compound	space group	theory	remark	result
Pb2ZnSe3	Cc	hybrid DFT (HSE06)	-	cell volume V (Z = 4) 723.9 Å³
Sr2GeAsSb	P-1	DFT-PBEsol	doubtful: it relaxed to a cell whose proportions differ from the given one's by over 8%	cell volume V (Z = 2) 307.1 Å³
IrNaK2H6	Fm-3m	hybrid DFT (HSE06)	-	cell volume V (40 atoms) 521.3 Å³
LaGa2Al4	Cmmm	DFT (r2SCAN)	-	cell volume V (Z = 2) 268.5 Å³
PbBrI	P-62m	AM05	-	cell volume V 288.6 Å³; number of atoms in the cell 9
Al2GeO5	Cmcm	DFT (r2SCAN)	-	cell volume V (Z = 4) 315.2 Å³
BiCdBaNa	F-43m	r²SCAN+rVV10	-	cell volume V 532.0 Å³; number of formula units Z 4
C17Fe5PdO16	P-1	rVV10	-	cell volume V (Z = 2) 1124 Å³
AlLi2Ti	Fm-3m	SevenNet-l3i5 (machine-learned potential)	-	cell volume V 241.0 Å³; number of formula units Z 4; volume per atom 15.06 Å³
Ag2NbZr	Amm2	DFT (r2SCAN)	-	cell volume V (Z = 2) 148.6 Å³
RuBaSi	P4/nmm	r²SCAN+rVV10	-	cell volume V 173.1 Å³; number of atoms in the cell 6
AlRh3Y2	R-3m	DFT (r2SCAN)	-	cell volume V (hexagonal axes) 319.8 Å³; number of formula units Z 3
Ge4S5	Immm	r²SCAN+rVV10	-	cell volume V (Z = 2) 348.1 Å³
Cs2VBr6	I4/mmm	r²SCAN+U+rVV10	-	cell volume V (Z = 2) 591.3 Å³
HfRb2Cl2I4	C2/m	MS1	-	cell volume V (Z = 2) 731.3 Å³
ZnSrF4	I41/a	DFT (r2SCAN)	-	cell volume V (24 atoms) 345.5 Å³
TaBiBa2O6	Amm2	MACE-MPA-0+D3(BJ) (machine-learned potential)	-	cell volume V 336.3 Å³; number of atoms in the cell 20
Zn2AgPd2	P4/mbm	DFT (r2SCAN)	-	cell volume V 150.7 Å³; number of formula units Z 2
Ti2H3	P42/nnm	DFT-PBE	-	cell volume V (10 atoms) 83.50 Å³
HfTi2SnO8	Imm2	DFT (r2SCAN)	-	cell volume V (24 atoms) 273.2 Å³; volume per atom 11.39 Å³
Ge3Cl4Br2	P-3m1	SCAN+rVV10	-	cell volume V 237.9 Å³; number of formula units Z 1; volume per atom 26.44 Å³
zeta-Mn2N	-	DFT (r2SCAN)	-	cell volume V (12 atoms) 134.4 Å³
CdRbAs	P4/nmm	DFT (r2SCAN)	-	cell volume V (Z = 2) 177.6 Å³; volume per atom 29.60 Å³
CsInF2Cl2	P4/mmm	hybrid DFT (HSE06)	-	cell volume V (Z = 1) 154.5 Å³
AlZnAsS	R3m	DFT (r2SCAN)	-	cell volume V (hexagonal axes, 12 atoms) 255.0 Å³
Mg2Zn3S4Se	R3m	PET-MAD-S 1.6+D3(BJ) (machine-learned potential)	-	cell volume V (hexagonal axes) 633.0 Å³; number of atoms in the cell 30
Bi2O3	Cmc21	DFT (r2SCAN)	-	cell volume V 381.0 Å³; number of formula units Z 4
LaSbAs	P4/nmm	DFT-PBE	-	cell volume V (Z = 2) 166.1 Å³
Pd3La7	P63mc	DFT (r2SCAN)	-	cell volume V (20 atoms) 616.8 Å³
Hg3Li	P63/mmc	PET-OMat-S (machine-learned potential)	-	cell volume V (Z = 2) 180.5 Å³
PtCoGeSi	Pmc21	DFT (r2SCAN)	-	cell volume V 111.4 Å³; number of formula units Z 2; volume per atom 13.93 Å³
Al2AgCuSe2Te2	P1	DFT (LDA)	-	cell volume V (Z = 1) 196.6 Å³